Computed values

InLuSe2 (space group Amm2, orthorhombic) by SevenNet-0 (machine-learned potential) (remark: doubtful: it relaxed to a cell whose proportions differ from the given one's by over 8%; without LO-TO splitting) => highest optical phonon frequency at Γ 133 cm^-1
Ru2BaO8 (space group C2/m, monoclinic) by r2SCAN => mean onsite force constant of the barium atoms 50 N/m, mean onsite force constant of the ruthenium atoms 890 N/m, mean onsite force constant of the oxygen atoms 232 N/m